Computed values

Crystal & Space group & Theory & Compression modulus [GPa] \\
\hline
W$_{2}$AlGe$_{3}$ & P4mm & r²SCAN & 190 \\
Sc$_{2}$FeCo & I4/mmm & r²SCAN & 79 \\
BaMo4(PO4)6 & P1 & r2SCAN+U & 61 \\
CaBe$_{2}$N$_{2}$ & I4/mcm & r²SCAN & 121 \\
KNaZnO$_{2}$ & C2/c & r²SCAN & 62 \\
YSc$_{2}$N$_{3}$ & P$\bar{3}$m1 & r²SCAN & 195 \\
YZr$_{3}$Ir$_{2}$ & Fd$\bar{3}$m & r²SCAN & 111 \\
Be$_{35}$PdSe$_{36}$ & Cm & r²SCAN & 58 \\
Cu$_{2}$PO$_{4}$ & P$\bar{1}$ & r²SCAN & 85 \\
ScTaMo$_{4}$ & F$\bar{4}$3m & GGA-PBEsol & 211 \\
Rb$_{4}$Au$_{2}$BiSb & Amm2 & r2SCAN+rVV10 & 18 \\
Co$_{2}$AgAl$_{3}$ & P4/mmm & r²SCAN & 148 \\
Ag$_{2}$ZnSiO$_{4}$ & Pc & r²SCAN & 113 \\
TiRu2O6 & P42/mnm & r²SCAN & 257 \\
La$_{3}$Ni$_{2}$N$_{6}$ & I4/mmm & PET-OMat-S (machine-learned potential) & 153 \\
Ba$_{2}$MgZn$_{4}$Si$_{3}$ & P$\bar{4}$m2 & r²SCAN & 58 \\
YScSe3 & C2 & r2SCAN+rVV10 & 51 \\
Ni$_{3}$Si$_{4}$O$_{12}$ & P$\bar{1}$ & r2SCAN+U+rVV10 & 52 \\
Cs3KFeCrO8 & P3m1 & r2SCAN+U & 26 \\
Zr$_{4}$Ir$_{7}$Ga$_{6}$ & Im$\bar{3}$m & r²SCAN & 205 \\
Ag$_{6}$HgBr$_{8}$ & Fm$\bar{3}$m & r²SCAN & 38 \\
K$_{4}$UO$_{2}$(PO$_{4}$)$_{2}$ & P4$_{2}$/nmc & r²SCAN & 54 \\
ScPtAlSi & C2/m & r²SCAN & 144 \\
BiInIrO6 & P-31c & r²SCAN & 121 \\